Simulation summary

Formula	Space group	Functional	Result
rhombohedral WS₂	-	PET-OMAD-S+D3(BJ) (machine-learned potential)	volume of the unit cell (hexagonal axes) 148.1 Å³; number of atoms in the cell 9; volume per atom 16.46 Å³
AuPO4	C2/c	r2SCAN meta-GGA	volume of the conventional unit cell (Z = 4) 340.0 Å³; volume per atom 14.17 Å³
Lu3Re7B2	R-3m	r2SCAN meta-GGA	unit cell volume (hexagonal axes) 567.7 Å³; number of atoms in the cell 36; volume per atom 15.77 Å³
cubic ZnCdGa₄O₈	F4̄3m, No. 216	GFN1-xTB (tight binding)	unit cell volume 665.4 Å³; number of formula units Z 4; volume per atom 11.88 Å³
tetragonal Pt₆CuAl	P4/mmm, No. 123	EAM (force field)	conventional cell volume 115.7 Å³; number of formula units Z 1
NaCl-type CdSe	-	r2SCAN meta-GGA	unit-cell volume 183.8 Å³; number of formula units Z 4
cubic MgCr₂Se₄	Fd3̄m, No. 227	r2SCAN meta-GGA	cell volume 1231 Å³; number of formula units Z 8
rhombohedral In₃SbTe₆	R3m, No. 160	vdW-DF-cx	unit cell volume (hexagonal axes, 30 atoms) 944.7 Å³
tetragonal LiTlBr₂	P4/mmm, No. 123	PET-OMAD-S (machine-learned potential)	cell volume V 306.6 Å³; number of atoms in the cell 12
tetragonal Ag₃AuZn₄	I4/mmm, No. 139	r2SCAN meta-GGA	unit cell volume (16 atoms) 248.6 Å³
orthorhombic LaTaO₄	Cmc2₁, No. 36	GGA-PBE	volume of the conventional unit cell 337.2 Å³; number of atoms in the cell 24
tetragonal CoNi₂	I4₁/amd, No. 141	r2SCAN meta-GGA	unit-cell volume 254.6 Å³; number of formula units Z 8